Simulation summary

[r²SCAN] Gd3In5O12 (Ia-3d): In 5p orbital occupancy per atom = 0.7, centroid of the occupied In 5p PDOS (E_VBM = 0) = -2.64 eV, O 2p orbital occupancy per atom = 4.9, centroid of the occupied O 2p PDOS (E_VBM = 0) = -1.78 eV
[r²SCAN] Sc4RuInGa2 (R-3m): Sc 3d orbital occupancy per atom = 1.9, mean energy of the filled scandium 3d states measured from the Fermi level = -2.05 eV, Ru 4d orbital occupancy per atom = 7.4, mean energy of the filled ruthenium 4d states measured from the Fermi level = -2.34 eV, In 5s orbital occupancy per atom = 1.2, mean energy of the filled indium 5s states measured from the Fermi level = -6.25 eV
[r²SCAN+rVV10] Cs2RbPtO2 (Pnnm): O 2p orbital occupancy per atom = 5.1, centroid of the occupied O 2p PDOS (E_VBM = 0) = -3.36 eV
[r²SCAN+U+rVV10] Cs3AgCo2Br8 (P-3m1): Cs 5p orbital occupancy per atom = 6.0, centroid of the occupied Cs 5p PDOS (E_VBM = 0) = -7.12 eV, Ag 4d orbital occupancy per atom = 9.9, centroid of the occupied Ag 4d PDOS (E_VBM = 0) = -2.20 eV, Co 3d orbital occupancy per atom = 7.3, centroid of the occupied Co 3d PDOS (E_VBM = 0) = -3.40 eV
[r²SCAN] Ti4C3P (P63/mmc): Ti 3d orbital occupancy per atom = 2.8, C 2p orbital occupancy per atom = 3.4, mean energy of the filled carbon 2p states measured from the Fermi level = -3.29 eV, P 3p orbital occupancy per atom = 3.8, mean energy of the filled phosphorus 3p states measured from the Fermi level = -3.57 eV
[r²SCAN] Zr8Ge2C3N3 (P-3m1): C 2p orbital occupancy per atom = 3.3, mean energy of the filled carbon 2p states measured from the Fermi level = -3.13 eV, N 2p orbital occupancy per atom = 4.1, mean energy of the filled nitrogen 2p states measured from the Fermi level = -5.36 eV
[r²SCAN] AuScO3 (Cmmm): Au 5d orbital occupancy per atom = 8.8, centroid of the occupied Au 5d PDOS (E_VBM = 0) = -3.90 eV, Sc 3d orbital occupancy per atom = 1.2, centroid of the occupied Sc 3d PDOS (E_VBM = 0) = -3.05 eV, O 2p orbital occupancy per atom = 5.0, centroid of the occupied O 2p PDOS (E_VBM = 0) = -3.00 eV
[r²SCAN] Ba2PdRuO6 (I4/m): Ba 5p orbital occupancy per atom = 5.9, mean energy of the filled barium 5p states measured from the Fermi level = -11.31 eV, Pd 4d orbital occupancy per atom = 8.4, mean energy of the filled palladium 4d states measured from the Fermi level = -2.60 eV, Ru 4d orbital occupancy per atom = 5.5, mean energy of the filled ruthenium 4d states measured from the Fermi level = -4.67 eV
[r²SCAN] BaTi2TeO8 (C2/m): Ba 5p orbital occupancy per atom = 6.0, centroid of the occupied Ba 5p PDOS (E_VBM = 0) = -10.06 eV, Ti 3d orbital occupancy per atom = 2.1, centroid of the occupied Ti 3d PDOS (E_VBM = 0) = -2.11 eV, Te 5s orbital occupancy per atom = 0.6, centroid of the occupied Te 5s PDOS (E_VBM = 0) = -9.11 eV
[r²SCAN+U] NiGaTeO6 (P-31c): Te 5s orbital occupancy per atom = 0.7, centroid of the occupied Te 5s PDOS (E_VBM = 0) = -9.64 eV, Te 5p orbital occupancy per atom = 1.2, centroid of the occupied Te 5p PDOS (E_VBM = 0) = -5.49 eV, O 2p orbital occupancy per atom = 4.9, centroid of the occupied O 2p PDOS (E_VBM = 0) = -2.86 eV
[r²SCAN+rVV10] TlAuZrSe3 (P21/m): Tl 6s orbital occupancy per atom = 1.9, centroid of the occupied Tl 6s PDOS (E_VBM = 0) = -4.84 eV, Tl 6p orbital occupancy per atom = 1.0, Au 5d orbital occupancy per atom = 9.6, centroid of the occupied Au 5d PDOS (E_VBM = 0) = -4.29 eV, Zr 4d orbital occupancy per atom = 2.7
[r²SCAN] TlBa2ReN4 (P21/m): Tl 6s orbital occupancy per atom = 1.7, centroid of the occupied Tl 6s PDOS (E_VBM = 0) = -4.45 eV, Tl 6p orbital occupancy per atom = 1.0, centroid of the occupied Tl 6p PDOS (E_VBM = 0) = -2.33 eV, Ba 5p orbital occupancy per atom = 5.9, centroid of the occupied Ba 5p PDOS (E_VBM = 0) = -11.95 eV